Calculated properties

## GaScO3 [P63cm]
r2SCAN meta-GGA results
cell volume per atom: 10.9 Å³ per atom

## tin disulfide (SnS2) [Imma]
r2SCAN+rVV10 results
bulk modulus K: 57 GPa
lab value: SnS2 (P-3m1): bulk modulus = 27.9 GPa

## tetragonal palladium(II) oxide
HSE06 with spin–orbit coupling results
electron effective mass: 1.40 m_0

## OsLa6SrI12 [R-3]
r2SCAN+rVV10 results
energy above the convex hull: 0.0 meV atom⁻¹
crystal binding energy relative to isolated atoms: 4.26 eV/atom
density: 5.18 g/cm3
DFT+SOC formation energy: -1.573 eV/atom

## Ca3AlN3 [P21/c], N vacancy, site 4e at 0.34 0.07 0.68
r2SCAN with HSE06 band edges results
zero-phonon line for electron capture in charge state +2: 2.34 eV
lattice relaxation energy for electron capture by the +2 charge state: 0.60 eV
avg. phonon energy (e⁻ capture at q = +2): 55 meV
lower bound on the Huang–Rhys factor S for electron capture in charge state +2: 11.0
classical NMP barrier (e⁻ capture, initial charge state +2): 1.25 eV
emission maximum assuming radiative electron capture by a center of charge +2: 1.74 eV

## Fe3YSi2 [P63/mmc]
r2SCAN meta-GGA results
CIE 1976 lightness: 77
a* (CIELAB colour): 2
b*: 6
C* (CIELAB color): 7

## monoclinic barium orthotitanate(0 0 1) surface
r2SCAN+rVV10 results
surface formation energy: 0.81 J/m²

## TiCs3Te3 [C2/m]
r2SCAN+rVV10 shifted to the HSE06 gap results
long-wavelength limit of the optical refractive index n_∞: 2.13
high-frequency dielectric constant: 4.54
n at 589 nm: 2.34
Δn(λ → ∞): 0.138
589 nm birefringence: 0.251
threshold energy for direct absorption of 1 per micrometer: 2.00 eV